Computed values

- Ba2Sn3O8 (C2/m), absolute temperature 600 K: r2SCAN meta-GGA cutoff frequency for 50% of the phonon heat transport 51 1/cm, cutoff frequency for 90% of the phonon heat transport 155 1/cm
- Ag2CuHF6 (Pmn21): HSE06 hybrid DFT maximum absolute site-projected moment within Cu spheres 0.79 μ_B, maximum absolute site-projected moment within Ag spheres 0.33 μ_B, maximum absolute site-projected moment within F spheres 0.11 μ_B
- Ba2Rh (P-3m1), on the lattice of Ba2Au: HISS+SOC lowest optical-branch frequency at the BZ center (negative for an imaginary mode) 15.76 1/cm
- ScHf4Al (C2/m): r2SCAN meta-GGA 3d-projected local density of states at the Fermi level per eV per scandium atom 0.57, 5d-projected local density of states at the Fermi level per eV per hafnium atom 0.76, 3p-projected local density of states at the Fermi level per eV per aluminum atom 0.24
- SnTiF6 (Fm-3m): HSE06+BSE ground-state direct-exciton binding energy 1.204 eV
- Ni3Ge(110) (Pm-3m)/rubidium manganese fluoride (110) (Pm-3m) junction: r2SCAN+rVV10 minimum distance across the interface d_min 1.91 Å, dipole potential step across the interface 0.284 eV
- Cmcm ZrSi2(010) on P-31m InSiTe3(0001): r2SCAN+rVV10 (remark: this method failed a lab check: work of separation) work of separation (WoS) 1.38 J/m^2
- NbRuSi (Pnma): r2SCAN meta-GGA free-carrier plasma energy without interband screening 3.19 eV, minimum unscreened plasma energy over polarizations 2.48 eV, lowest volume plasmon energy E_p 22.11 eV, solar absorptance α_s (opaque) 43 %, daylight transmission at 10 nm thickness 17 %, width of the hyperbolic frequency range 0.00 eV
- Ba2PtH6 (Cmce): r2SCAN meta-GGA zz component of the Ba electric-field-gradient tensor in its principal axis system 1.50 ×10²¹ V/m², asymmetry parameter of the electric field gradient at Ba 0.08, magnitude of e²qQ/h at the Ba site 8.56 MHz, highest ν_NQR(Ba) 4.29 MHz
- TiTa2Cr (P4/mmm): r2SCAN meta-GGA T_N 138 K, magnetic transition temperature from mean-field theory (MFT) 178 K, Weiss temperature θ_W 156 K, magnon bandwidth 215 meV
- VCr2C (Cmcm): r2SCAN meta-GGA shear modulus 158 GPa, Young's modulus 403 GPa
- Cr4RhIr (F-43m): r2SCAN meta-GGA 400–700 nm absorption cross section per volume of a sphere in water in the small-particle limit 7.1 μm²/μm³, 700–1350 nm absorption cross section per volume of a sphere in water in the small-particle limit 3.1 μm²/μm³
- NbMn4Zn (F-43m): r2SCAN meta-GGA N(E_F) 0.53 per eV per atom
- NbMn3B2 (P6/mmm): r2SCAN meta-GGA optical reflectivity R at 450 nm 51 %, optical reflectivity R at 550 nm 50 %, optical reflectivity R at 633 nm 57 %, optical reflectivity R at 650 nm 57 %
- Cu3GaCr8Se16 (R3m): r2SCAN meta-GGA N(E_F) 0.31 per eV per atom
- Y6SnSi2 (Immm): r2SCAN meta-GGA per-atom electron population of the occupied Si(3p) states 3.1, occupied Si 3p band center relative to the Fermi level -2.66 eV
- Sc3TiAl8 (R3m): r2SCAN meta-GGA formation enthalpy -0.48 eV per atom
- TiSi2C3 (P3m1), uniaxial strain ε = -3% along [0001]: DFT (PBEsol) E_strain 12.59 meV per atom, uniaxial stress (tension positive) -11.83 GPa
- Yb2Ru2O7 (Fd-3m), at 300 K: r2SCAN meta-GGA cutoff frequency for 50% of the phonon heat transport in 100 nm grains 60 1/cm, cutoff frequency for 90% of the phonon heat transport in 100 nm grains 267 1/cm
- Y6Si2TeSe3(100) (C2/m), Se termination above Y2Si and, on the other side, Y termination above TeSe: r2SCAN+rVV10 mean E_surf 0.78 J/m^2, average isotropic surface stress (positive = tensile) 1.4 N/m
- BaMoF7 (P21/m): r2SCAN+U mean atomic volume 14.3 Å³ per atom
- β-Ni3Sb (Fm-3m): r2SCAN meta-GGA average QTAIM atomic volume of Ni 11.3 Å³, average QTAIM atomic volume of Sb 16.6 Å³
- R-3c LaAlO3(0001) on R-3m AgScO2(0001): r2SCAN+rVV10 work of separation (WoS) 1.62 J/m^2, minimum distance across the interface d_min 2.07 Å, dipole potential step across the interface 1.60 eV
- P63mc CdS(0001)A on R-3c Ga2O3(0001): r2SCAN+rVV10 work of separation (WoS) 1.09 J/m^2, minimum distance across the interface d_min 2.32 Å, dipole potential step across the interface -0.20 eV
- Rb2LiPSe4 (Fddd): r2SCAN+rVV10 shortest P–Se distance 2.21 Å, shortest Li–Se distance 2.51 Å, shortest Rb–Se distance 3.47 Å
- Sr2PtAl7 (P-4m2): r2SCAN meta-GGA formation enthalpy -0.45 eV per atom
- AuCu2 (P63/mmc), Va_Cu^{0} center (12-fold site), Cu-rich case, periodic cell with 36 atoms: r2SCAN+SOC (remark: doubtful: it includes the strain energy of another functional's geometry) E_form 0.45 eV
- crystalline IrNb in contact with a-HfO2, with 7 O/nm² at the interface: r2SCAN meta-GGA (remark: a learned potential made the glass) work function Φ of the detached electrode 5.116 eV, unrelaxed work of adhesion 3.390 J/m^2
- germanium telluride (GeTe) (Pnma), absolute temperature 300 K: r2SCAN+rVV10 median MFP of heat-carrying phonons 22 nm, median heat-carrier speed 1.5 km s⁻¹, κ-weighted median phonon relaxation time 13 ps
- AgBiCu2F8 (I422): r2SCAN meta-GGA highest lattice vibrational frequency 550 1/cm, zone-center wavenumber ν_LO of the highest longitudinal mode 532 1/cm, DOS-weighted average phonon frequency ω_av 229 1/cm, T_D derived from the average phonon frequency 440 K, maximum phonon gap width Δω_max 31 1/cm, zero-point energy correction 42.6 meV per atom
- B8P4Br6 (P-1): r2SCAN+rVV10 B–B nearest-neighbor distance 1.65 Å, shortest B–Br distance 1.91 Å, shortest B–P distance 1.99 Å
- La2RuN3 (C2/c): r2SCAN+rVV10 bulk modulus K 158 GPa